DFT results

Ba2Cu [I4/mmm, tetragonal] was studied in DFT (PBEsol), where its conventional cell volume equals 221.3 Å³ and its number of formula units Z equals 2.
ReCoCu2AuGe [I4/mmm] was studied in r2SCAN meta-GGA, where its conventional cell volume (24 atoms) equals 326.6 Å³.
Within HSE06 hybrid DFT, Cs2Tl8Al10HfGe9O40 [P-4] is found to have a conventional cell volume (Z = 1) of 1336 Å³.
Within optB88-vdW, Co2Se3 (cobalt(III) selenide) [Pbcn, orthorhombic] is found to have a conventional cell volume (Z = 4) of 327.6 Å³ and a volume per atom of 16.38 Å³.
CdZnSe2 [Pmc21] was studied in r2SCAN meta-GGA, where its conventional cell volume equals 205.4 Å³ and its number of formula units Z equals 2.
Within PET-OMat-S (machine-learned potential), Y2ScInN4 [I4/mmm, tetragonal] is found to have a conventional cell volume of 218.1 Å³ and a number of formula units Z of 2.
Within DFT (PBEsol), Fe5Co2Ni [R3m, rhombohedral] is found to have a conventional cell volume (hexagonal axes) of 263.8 Å³ and a number of atoms in the cell of 24.
Within DFT (PBEsol), CaMgYTaO6 [F-43m] is found to have a conventional cell volume (Z = 4) of 475.0 Å³.
Within GFN1-xTB (tight binding), CSi4 [I-4m2, tetragonal] is found to have a conventional cell volume of 342.4 Å³, a number of formula units Z of 4 and a volume per atom of 17.12 Å³.
Sr2Au4In3Ge [P-4m2, tetragonal] was studied in r2SCAN meta-GGA, where its conventional cell volume equals 243.4 Å³ and its number of atoms in the cell equals 10.
KLi3Mn4F12 [Im-3] was studied in r2SCAN+U, where its conventional cell volume equals 481.6 Å³ and its number of formula units Z equals 2.
WCr2Pt8 [Immm, orthorhombic] was studied in r2SCAN meta-GGA, where its conventional cell volume equals 345.4 Å³ and its number of formula units Z equals 2.
scheelite-type zirconium germanate was studied in PET-OMAD-S+D3(BJ) (machine-learned potential), where its conventional cell volume (24 atoms) equals 245.7 Å³.
SrCaAg3 [Cmcm, orthorhombic] was studied in PET-MAD-S 1.6 (machine-learned potential), where its conventional cell volume (Z = 4) equals 533.9 Å³.
KOsF6 (potassium hexafluoroosmate(V)) [R-3, rhombohedral] was studied in AM05, where its conventional cell volume (hexagonal axes) equals 395.1 Å³ and its number of formula units Z equals 3.
Within HSEsol, millerite (NiS) [R3m] is found to have a conventional cell volume (hexagonal axes, 18 atoms) of 253.6 Å³ and a volume per atom of 14.09 Å³.
PtSTe [P-3m1, trigonal] was studied in r2SCAN+D3(BJ), where its conventional cell volume (6 atoms) equals 125.1 Å³.
GaAl3SbAs3 [P3m1, trigonal] was studied in PET-OMat-S+D3(BJ) (machine-learned potential), where its conventional cell volume (8 atoms) equals 194.8 Å³.
KCu15InGa8Al7Te32 [P1] was studied in HSEsol, where its conventional cell volume equals 1749 Å³, its number of formula units Z equals 1 and its volume per atom equals 27.33 Å³.
CdGa4P4S [R3m] was studied in r2SCAN+rVV10, where its conventional cell volume (hexagonal axes, Z = 3) equals 627.3 Å³ and its volume per atom equals 20.91 Å³.
Ag2SiTe3 [P21/c, monoclinic] was studied in r2SCAN+rVV10, where its conventional cell volume equals 688.3 Å³, its number of atoms in the cell equals 24 and its volume per atom equals 28.68 Å³.
ordered Ge0.25Si0.75 [R-3, rhombohedral] was studied in r2SCAN meta-GGA, where its conventional cell volume (hexagonal axes) equals 454.2 Å³ and its number of atoms in the cell equals 24.
Ti3AlN [Pm-3m, cubic] was studied in WC, where its conventional cell volume equals 68.46 Å³, its number of atoms in the cell equals 5 and its volume per atom equals 13.69 Å³.
K3La2ScSe6 [C2/m, monoclinic] was studied in r2SCAN+rVV10, where its conventional cell volume (24 atoms) equals 715.2 Å³.